DFT results

| formula | space group | case | functional | result |
|---|---|---|---|---|
| monoclinic AgZn3C4O12 | C2 | at a temperature of 300 K | r²SCAN | lattice thermal conductivity 2.3 W/(m K); isotopically pure lattice thermal conductivity 2.3 W/(m K); lattice thermal conductivity in 100 nm grains 1.8 W/(m K); lattice thermal diffusivity 0.89 mm²/s; isochoric heat capacity 2.61 MJ/(m³ K); heat capacity weighted anharmonic linewidth percent of frequency 3.6 |
| orthorhombic Ba2PO3N | Pnma | at a temperature of 300 K | r²SCAN | lattice thermal conductivity 1.3 W/(m K); isotopically pure lattice thermal conductivity 1.3 W/(m K); lattice thermal conductivity in 100 nm grains 1.1 W/(m K); lattice thermal diffusivity 0.68 mm²/s; isochoric heat capacity 1.92 MJ/(m³ K); heat capacity weighted anharmonic linewidth percent of frequency 4.1 |
| rhombohedral NbFeNi2O6 | R3 | at a temperature of 600 K | r2SCAN+U | lattice thermal conductivity 4.2 W/(m K); isotopically pure lattice thermal conductivity 4.2 W/(m K); lattice thermal conductivity in 100 nm grains 3.3 W/(m K); lattice thermal diffusivity 1.1 mm²/s; isochoric heat capacity 3.68 MJ/(m³ K); heat capacity weighted anharmonic linewidth percent of frequency 4.7 |
| rhombohedral Cr3GaMn2Se8 | R-3m | at a temperature of 600 K | r²SCAN | lattice thermal conductivity (a) 3.5 W/(m K); lattice thermal conductivity (b) 3.5 W/(m K); lattice thermal conductivity (c) 3.1 W/(m K) |
| triclinic VCaP2O7 | P-1 | at a temperature of 600 K | r2SCAN+U | lattice thermal conductivity 1.9 W/(m K); isotopically pure lattice thermal conductivity 1.9 W/(m K); lattice thermal conductivity in 100 nm grains 1.7 W/(m K); lattice thermal diffusivity 0.61 mm²/s; isochoric heat capacity 3.07 MJ/(m³ K); heat capacity weighted anharmonic linewidth percent of frequency 5.0 |
| NaLuCl4 | Pbcn | at 300 K | r2SCAN+rVV10 | lattice thermal conductivity (a) 0.70 W/(m K); lattice thermal conductivity (b) 0.58 W/(m K); lattice thermal conductivity (c) 0.97 W/(m K) |
| monoclinic PdSiSe3 | C2/m | at a temperature of 300 K | r2SCAN+rVV10 | lattice thermal conductivity (a) 1.1 W/(m K); lattice thermal conductivity (b) 24 W/(m K); lattice thermal conductivity (c) 1.3 W/(m K) |
| triclinic Mg2B2O5 | - | at a temperature of 300 K | r²SCAN | lattice thermal conductivity (a) 12 W/(m K); lattice thermal conductivity (b) 11 W/(m K); lattice thermal conductivity (c) 10 W/(m K) |
| triclinic SrCo2As2O8 | P-1 | at a temperature of 300 K | r2SCAN+U | lattice thermal conductivity (a) 1.6 W/(m K); lattice thermal conductivity (b) 1.3 W/(m K); lattice thermal conductivity (c) 1.4 W/(m K) |
| orthorhombic GaLaOS2 | Pca21 | at a temperature of 300 K | r²SCAN | lattice thermal conductivity 5.1 W/(m K); isotopically pure lattice thermal conductivity 5.1 W/(m K); lattice thermal conductivity in 100 nm grains 3.2 W/(m K); lattice thermal diffusivity 2.8 mm²/s; isochoric heat capacity 1.81 MJ/(m³ K); heat capacity weighted anharmonic linewidth percent of frequency 1.4 |
| tetragonal HfBa2O4 | I4/mmm | at a temperature of 600 K | r²SCAN | lattice thermal conductivity 2.3 W/(m K); isotopically pure lattice thermal conductivity 2.3 W/(m K); lattice thermal conductivity in 100 nm grains 1.9 W/(m K); lattice thermal diffusivity 0.97 mm²/s; isochoric heat capacity 2.37 MJ/(m³ K); heat capacity weighted anharmonic linewidth percent of frequency 7.6 |
| rhombohedral VCu3Te3S | R3m | at a temperature of 300 K | r²SCAN | lattice thermal conductivity 6.6 W/(m K); isotopically pure lattice thermal conductivity 6.7 W/(m K); lattice thermal conductivity in 100 nm grains 3.2 W/(m K); lattice thermal diffusivity 4.1 mm²/s; isochoric heat capacity 1.60 MJ/(m³ K); heat capacity weighted anharmonic linewidth percent of frequency 1.2 |